r²SCAN predicts that Rb2SnSb2 (Ibam) has a cell volume of 877.4 Å³ and a number of atoms in the cell of 20.
HSE06+D3 gives ScBr2I (C2/m) a cell volume (Z = 4) of 555.9 Å³ and a volume per atom of 34.74 Å³.
r²SCAN gives Sr3P4 (Fdd2, #43) a cell volume of 1462 Å³, a number of atoms in the cell of 56 and a volume per atom of 26.11 Å³.
r²SCANh gives Y2CaTe4 (P2/m, #10) a cell volume of 244.0 Å³, a number of atoms in the cell of 7 and a volume per atom of 34.85 Å³.
r²SCAN predicts that WTa (Cmm2, #35) has a cell volume of 202.0 Å³ and a number of atoms in the cell of 12.
LDA predicts that TlRbS (P3m1, #156) has a cell volume (3 atoms) of 93.10 Å³.
r²SCAN gives AlInSb2 (P-4m2) a cell volume of 128.9 Å³ and a number of formula units Z of 1.
r²SCAN predicts that Nb3N2 (P6322) has a cell volume (10 atoms) of 124.2 Å³.
r²SCAN predicts that WTaHf6C8 (I4/mmm, #139) has a cell volume (Z = 2) of 383.1 Å³ and a volume per atom of 11.97 Å³.
r²SCAN gives AgPt5Ca6 (Cmmm, #65) a cell volume of 513.2 Å³ and a number of formula units Z of 2.
PET-OMat-S+D3(BJ) (machine-learned potential) gives Ba4Zn2AsPBi2 (Cm, #8) a cell volume (20 atoms) of 662.3 Å³ and a volume per atom of 33.12 Å³.
HSE06+D3 predicts that AlTeBr (Pbca, #61) has a cell volume (24 atoms) of 748.6 Å³.